Computed values

Cu6Ga4S9 (P1)
functional: r2SCAN meta-GGA
unit-cell volume: 343.1 Å³
number of atoms in the cell: 19

Br₃CdIn (Pnma)
functional: r2SCAN+rVV10
unit-cell volume: 589.0 Å³
number of atoms in the cell: 20

mercuric oxide (Cmcm)
functional: r2SCAN+rVV10
unit-cell volume: 132.9 Å³
number of formula units Z: 4

NSc₃Sn (Pm-3m)
functional: GGA-PBEsol
unit cell volume: 85.45 Å³
number of atoms in the cell: 5
volume per atom: 17.09 Å³

Li2MnOSe (Pmma)
functional: r2SCAN meta-GGA
conventional cell volume: 131.2 Å³
number of atoms in the cell: 10

tetragonal diplatinum silicide
functional: DFT-LDA
conventional cell volume (Z = 2): 90.06 Å³

BPrRh₃ (Pm-3m)
functional: r2SCAN meta-GGA
unit cell volume (5 atoms): 76.55 Å³

AlAs₂Ga₃P₂ (P3m1)
functional: WC
unit cell volume: 174.1 Å³
number of formula units Z: 1
volume per atom: 21.76 Å³

AlInS₂ (C2)
functional: DFT-LDA
cell volume: 371.3 Å³
number of formula units Z: 4

AsCsNa₂ (R3m)
functional: PBEsol+D3
cell volume (hexagonal axes, Z = 3): 425.2 Å³
volume per atom: 35.44 Å³

Nb3Co2In3 (P-62m)
functional: GGA-PBEsol
unit-cell volume (Z = 1): 134.1 Å³

Cd₂Te₃Zn (Cmc2₁)
functional: GGA-PBE
volume of the unit cell: 824.4 Å³
number of atoms in the cell: 24

B2 AlOs
functional: rSCAN
unit cell volume: 26.93 Å³
number of formula units Z: 1

IrIn2 (Fm-3m)
functional: GGA-PBEsol
volume of the conventional unit cell (Z = 4): 252.6 Å³

germanium carbide (P-6m2)
functional: r2SCAN meta-GGA
unit cell volume (2 atoms): 22.20 Å³
volume per atom: 11.10 Å³

Al₂Ir₂Nb₃NiZn (Amm2)
functional: r2SCAN meta-GGA
cell volume: 272.0 Å³
number of formula units Z: 2